First-principles data

| crystal | space group | system | method | reflectance at 589 nm [%] | RI at 589 nm | absorption index k at 589 nm | RI at 193 nm | absorption index k at 193 nm |
|---|---|---|---|---|---|---|---|---|
| B11 AuTi | - | +3% biaxial strain in the (110) plane | WC | 57.30 | 3.087 | 3.495 | 1.268 | 2.355 |
| tetragonal Ga<sub>2</sub>Ca<sub>3</sub>O<sub>6</sub> | I4/mmm | +2% uniaxial strain along [100] | evGW0@r²SCAN | 8.841 | 1.846 | 0.000 | 2.141 | 0.185 |